DFT results

r²SCANh gives Be4In5Ir3S16 (beryllium indium iridium sulfide) (space group R-3m) a calculated energy gap of 1.96 eV.

PBEsol predicts that NbMoN2 (space group Imm2) (remark: without LO-TO splitting) has a highest optical phonon frequency at Γ of 581 cm-1.

LDA gives Ti2HfCN2 (space group P3m1) (remark: doubtful: it includes the strain energy of another functional's geometry) a ΔH_f of -1.73 eV per atom.

r2SCAN predicts that LuBe2CN (space group P3m1) has a V/N of 9.5 Å^3/atom.

GW (G₀W₀@PBE) predicts that CaMg2Sb2 (calcium magnesium antimonide) (space group P-3m1) (uniaxial [1-100] strain of -1.2%) has a calculated energy gap of 1.51 eV.

PBEsol gives B2 LiMg (space group Pm-3m) a ρ(300 K) of 6.8 uOhm cm.

an optimally tuned hybrid with spin-orbit coupling predicts that Rb2ZrS3 (rubidium zirconium sulfide) (space group Cmcm) has a calculated energy gap of 3.49 eV.

PBE predicts that SrAlSiH (space group P3m1) (biaxial ε_∥ = -0.75%, (0001) plane) has a V/N of 19.0 Å^3/atom.

r²SCAN+rVV10 predicts that MgGeF6 (space group R-3) has a theoretical density of 3.84 g/cc, an E_compound − E_competing phases of -117 meV per atom and a cohesive energy of the solid of 4.58 eV per atom.

HSEsol gives Mg2PdN2 (magnesium palladium nitride) (space group Cmc21) a net spin moment of 0.00 μB/atom.

r²SCAN+U gives CsMnBr3 (cesium manganese bromide) (space group Pm-3m) a theoretical density of 4.45 g/cc and an E_compound − E_competing phases of 31 meV per atom. When CsMnBr3 (CsNiCl3 type, P63/mmc) is measured, the density is 4.33 g/cm³ (X-ray density).

r2SCAN gives BaMnSbF (space group P4/nmm) a net spin moment of 0.00 μB/atom.